Simulation summary

| Compound | Space group | Method | Result |
|---|---|---|---|
| monoclinic ordered Rb$_{0.5}$Na$_{0.5}$O$_3$ | C2/m, No. 12 | HSE06 hybrid DFT | unit cell volume (16 atoms) 252.3 Å³ |
| tetragonal Li$_3$UN$_3$ | I4mm, No. 107 | HSE06 hybrid DFT | volume of the unit cell (Z = 4) 333.5 Å³; volume per atom 11.91 Å³ |
| monoclinic MgSn$_5$O$_6$ | Cm, No. 8 | MACE-MPA-0+D3(BJ) (machine-learned potential) | cell volume 429.7 Å³; number of formula units Z 2 |
| hexagonal Li$_4$Sr$_3$CaAs$_4$ | P6$_3$mc, No. 186 | r2SCAN+rVV10 | volume of the conventional unit cell (24 atoms) 545.3 Å³ |
| trigonal Cs$_2$Li$_4$MoO$_6$ | P$\bar{3}$m1, No. 164 | HSE06 hybrid DFT | unit cell volume (Z = 1) 171.0 Å³ |
| BaHf2As2 | I4/mmm | HSE06 hybrid DFT | cell volume 259.9 Å³; number of formula units Z 2; volume per atom 25.99 Å³ |
| tetragonal Tl$_2$AlH$_5$ | P4/mmm, No. 123 | HSE12 | unit cell volume (8 atoms) 126.0 Å³; volume per atom 15.74 Å³ |
| cubic Ti$_6$Al$_2$O | Fm$\bar{3}$m, No. 225 | MS-PBEl | unit cell volume 548.2 Å³; number of atoms in the cell 36 |